First-principles data

[r²SCAN+rVV10 with HSE06 band edges] I4/mmm In(101) on Pnma LaInO3(110) (remark: this method failed a lab check: a barrier's change between two metals on one substrate): n-SBH = 1.39 eV, p-SBH = 2.96 eV
[r²SCAN+rVV10 with HSE06 band edges] 1L GeSe on a W(111) electrode (remark: the sheet didn't stay whole; this method failed a lab check: a barrier's change between two contacts, against spectra): n-SBH = 1.124 eV, p-SBH = 0.747 eV